Calculated properties

* Mg1 S2 Te2 Zn3 [Pm]: HISS+SOC calculated direct gap Eg,dir 1.956 eV, hole conductivity effective mass (directional harmonic mean) 0.379 m_0
* CsIrS2 [R-3m]: SCAN calculated direct gap Eg,dir 1.708 eV
* PNO [Cc], +1% biaxial strain in the (001) plane: vdW-DF3-opt2 calculated direct gap Eg,dir 5.630 eV
* Al1 F1 Li2 O2 [P-3m1]: PBEsol calculated direct gap Eg,dir 6.683 eV
* Br2 Li1 Rb1 (100) surface [Immm], 10.7 Å thin film: r2SCAN calculated direct gap Eg,dir 4.686 eV
* Be1 Pb1 S4 Zn2 [I-42m], constrained to the BeHgZn2S4 lattice: LDA calculated direct gap Eg,dir 1.424 eV
* Al7 As7 In1 P1 [Cm]: evGW0@r2SCAN calculated direct gap Eg,dir 2.044 eV
* C2 N2 Te1 [Cmce]: HSE06+D3 calculated direct gap Eg,dir 4.253 eV, hole conductivity effective mass (directional harmonic mean) 1.262 m_0
* TiNBr [R-3m], -3% uniaxial strain along [11-20]: vdW-DF-cx calculated direct gap Eg,dir 1.082 eV
* Cd1 Hg3 Se8 Zn4 [P3m1]: HSE06 calculated direct gap Eg,dir 0.728 eV
* Ag1 As2 Ga3 Se2 [P-4m2], ε_biax = +2.4% in the (110) plane, all other strains zero: CAM-B3LYP calculated direct gap Eg,dir 2.950 eV, strain-induced change in total energy 11.83 meV/atom, average in-plane stress (σxx + σyy)/2 (tensile > 0) 3.096 GPa
* C6H12N2S4 [P-1]: MN15 calculated direct gap Eg,dir 3.282 eV, optical transition energy (median) 9.590 eV